PET-MAD-S 1.6 (machine-learned potential) predicts that the tantalum niobium carbide Ta7NbC4 (space group Pm) has a unit cell volume of 165.0 Å³ and a number of formula units Z of 1.
HSE06 predicts that MgBa2Si2O7 (space group P-42_1m) has a unit cell volume of 366.0 Å³ and a number of formula units Z of 2.
PBEsol gives Sr4TeSe3 (space group P4/mmm) a unit cell volume of 251.2 Å³ and a number of formula units Z of 1.
r2SCAN gives Nb5Cr intermetallic (space group Cmmm) a unit cell volume of 203.5 Å³, a number of formula units Z of 2 and a volume per atom of 16.96 Å³.
PET-OMAD-S (machine-learned potential) predicts that Ga4NP2As (space group Cm) has a unit cell volume (16 atoms) of 289.9 Å³.
PET-MAD-S 1.6 (machine-learned potential) predicts that the titanium germanide TiGe (space group R-3m) has a unit cell volume (hexagonal axes) of 98.35 Å³ and a number of atoms in the cell of 6.
r2SCAN+rVV10 gives the barium zirconium sulfide BaZrS3 (space group C2/m) a unit cell volume (20 atoms) of 511.6 Å³.
r2SCAN predicts that Sr2MnO3 (space group Pmn21) has a unit cell volume (12 atoms) of 187.0 Å³.
PBE gives ZnSiAs2 (space group P3m1) a unit cell volume (4 atoms) of 91.23 Å³.
r2SCAN+rVV10 gives SrCu (space group P63/mmc) a unit cell volume of 244.9 Å³ and a number of formula units Z of 4.
r2SCAN+rVV10 predicts that the indium aluminum chloride InAlCl4 (space group I4_1/a) has a unit cell volume (24 atoms) of 676.3 Å³ and a volume per atom of 28.18 Å³.
r2SCAN+SOC gives ScRh3 intermetallic (space group Pm-3m) a unit cell volume of 59.45 Å³ and a number of formula units Z of 1.
r2SCAN gives the bismuth manganese indium sulfide BiMnIn2S6 (space group P-1) a unit cell volume of 481.2 Å³ and a number of formula units Z of 2.
MACE-MPA-0 (machine-learned potential) predicts that Ce3GaO (space group Pm-3m) has a unit cell volume of 114.2 Å³ and a number of atoms in the cell of 5.
AM05 gives the copper silver bromide Cu3AgBr4 (space group P-43m) a unit cell volume (8 atoms) of 194.9 Å³ and a volume per atom of 24.37 Å³.
PBEsol predicts that HgCdSSe (space group R3m) has a unit cell volume (hexagonal axes) of 321.7 Å³, a number of formula units Z of 3 and a volume per atom of 26.81 Å³.
r2SCAN gives the lanthanum rhodium boride La2Rh5B4 (space group Fmmm) a unit cell volume (44 atoms) of 627.4 Å³.
BEEF-vdW predicts that Ge2Zn3O5 (space group Cm) has a unit cell volume (Z = 2) of 300.4 Å³.
r2SCAN+rVV10 predicts that ZnGdON (space group R-3m) has a unit cell volume (hexagonal axes, Z = 6) of 313.2 Å³ and a volume per atom of 13.05 Å³.
r2SCAN gives La2Ir4Ga3Sn (space group P-4m2) a unit cell volume (Z = 1) of 196.8 Å³.
r2SCAN+SOC predicts that BaLa2Ga3 intermetallic (space group P4/mmm) has a unit cell volume of 174.1 Å³, a number of formula units Z of 1 and a volume per atom of 29.02 Å³.
PBEsol gives Al4GaB3As8 (space group Cm) a unit cell volume of 615.8 Å³ and a number of atoms in the cell of 32.
PBEsol predicts that MnFe4Co2Pt intermetallic (space group I4/mmm) has a unit cell volume (Z = 2) of 189.9 Å³ and a volume per atom of 11.87 Å³.
r2SCAN gives YScAl (space group Pnma) a unit cell volume of 288.6 Å³ and a number of formula units Z of 4.
r2SCAN gives the lithium gold silicide Li2Au2Si (space group C2/m) a unit cell volume of 310.0 Å³ and a number of formula units Z of 4.
r2SCAN predicts that Nb6Mo5Al intermetallic (space group Immm) has a unit cell volume of 401.5 Å³ and a number of atoms in the cell of 24.
PET-OMAD-S (machine-learned potential) gives CsCl-type CuPd a unit cell volume of 25.97 Å³ and a number of formula units Z of 1.
optB88-vdW predicts that the titanium gallium oxide Ti6Ga2O (space group Fm-3m) has a unit cell volume (36 atoms) of 536.4 Å³ and a volume per atom of 14.90 Å³.
r2SCAN+U predicts that the gadolinium copper tungsten oxide GdCuW2O8 (space group P-1) has a unit cell volume of 301.7 Å³, a number of atoms in the cell of 24 and a volume per atom of 12.57 Å³.
PBE gives Ag4InGe (space group P-6m2) a unit cell volume of 115.3 Å³ and a number of formula units Z of 1.
optB88-vdW gives TaCoNi intermetallic (space group Cmcm) a unit cell volume (12 atoms) of 156.1 Å³.
PBEsol gives the strontium calcium iron hydride SrCaFeH6 (space group F-43m) a unit cell volume (Z = 4) of 366.1 Å³ and a volume per atom of 10.17 Å³.